Task: estimate the r2SCAN meta-GGA result for RbTlBa₂Br₆ (space group R3, rhombohedral).
Answer: unit cell volume (hexagonal axes, 30 atoms) 1324 Å³